{"compound": "orthorhombic Hf2ZrN4", "space_group": "Cmcm", "method": "r2SCAN+rVV10", "total spin moment [μB/formula unit]": 0.00}
{"compound": "monoclinic CaTiOF4", "space_group": "P21/c", "method": "r2SCAN meta-GGA", "total spin moment [μB/formula unit]": 0.00}
{"compound": "tetragonal Ni2Ir2Pt", "space_group": "I4/mmm", "method": "r2SCAN meta-GGA", "total spin moment [μB/formula unit]": 0.00}
{"compound": "cubic Os2TaIn", "space_group": "Fm-3m", "method": "r2SCAN meta-GGA", "total spin moment [μB/formula unit]": 0.00}
{"compound": "monoclinic BaLaFeTaO6", "space_group": "Cm", "method": "HSE06 hybrid DFT", "remark": "another spin order may be lower", "total spin moment [μB/formula unit]": 4.0}
{"compound": "NbCr2Se5S", "space_group": "Cm", "method": "r2SCAN+rVV10", "remark": "another spin order may be lower", "total spin moment [μB/formula unit]": 5.26}
{"compound": "tetragonal TiBeC", "space_group": "P4/nmm", "method": "DFT (PBE)", "total spin moment [μB/formula unit]": 0.00}
{"compound": "orthorhombic TeO2", "space_group": "Pca21", "method": "r2SCAN meta-GGA", "total spin moment [μB/formula unit]": 0.00}